Computed values

With rev-vdW-DF2, we obtain for BiTaS2 (P63/mmc) a magnetic moment of 0.00 Bohr magnetons per atom.
With r²SCAN, we obtain for RhRuS4 (P21/c) a rhodium 4d density of states at the Fermi energy per eV per rhodium atom of 0.69, a ruthenium 4d density of states at the Fermi energy per eV per ruthenium atom of 0.24 and a sulfur 3p density of states at the Fermi energy per eV per sulfur atom of 0.19.
Calculations on NbIrCo (P63/mmc) (under uniaxial strain of +3.6% in the [11-20] direction, other dimensions fixed) with HSE yield a lowest q = 0 optical phonon frequency ν_opt (minus sign if imaginary) of 91.78 cm-1.
With r2SCAN+rVV10, we obtain for BiRhS2 (P3m1) a mean Bader atomic volume of bismuth of 29.9 Å³, a mean Bader atomic volume of rhodium of 13.7 Å³ and a mean Bader atomic volume of sulfur of 20.0 Å³.
Calculations on a neutral boron interstitial in Zr10Ga6C (P-31m) (relative to the pure elements, supercell of 34 atoms) with SevenNet-0 (machine-learned potential) yield an E_f of -0.95 eV.
Calculations on Sr6La2Al5Ta3O24 (R-3m) with r²SCAN yield a main component V_zz of the EFG tensor at La of -1.52 ×10²¹ V/m², a quadrupole asymmetry parameter for lanthanum of 0.00, an unsigned quadrupole coupling constant (QCC) of La of 7.57 MHz and a highest NQR transition frequency for La of 1.62 MHz.
Calculations on MgAg3Sn2 (Cmcm) with r²SCAN yield an E_f of 0.03 eV/atom.
With GGA-PBEsol, we obtain for InAgCu2Sn8 (I4/mmm) an E_f of 0.03 eV/atom.
Calculations on inverse spinel Zn2SnO4 (Imma) with HSE yield a calculated band gap E_g of 2.82 eV.
With r²SCAN, we obtain for ZrCuZn2 (Cmcm) a shear modulus of 58.0 GPa, an E of 151 GPa, a Poisson's ratio ν of 0.30, a mass density of 7.70 g/cm³, a bulk modulus of 126 GPa and an A_U of 0.92.
Calculations on GaTaO4 (Cmmm) with r2SCAN shifted to the HSE06 gap yield a long-wavelength refractive index of 2.09, an ion-clamped dielectric constant of 4.39, an index of refraction at 589 nm of 2.14, a birefringence in the long-wavelength limit of 0.174, a double refraction for 589 nm light of 0.183 and an Abbe number of 33.
With r²SCAN, we obtain for the (10-11) facet of Sc2GeS (R-3m) (outermost layer a half-occupied layer of S, subsurface Sc) a specific surface energy of 1.26 J m-2.